Simulation summary

TlIn2GaSe4 (#23) / r2SCAN / energy of formation: -0.63 eV/atom
Mo2Cr (#164) / PBEsol / energy of formation: 0.08 eV/atom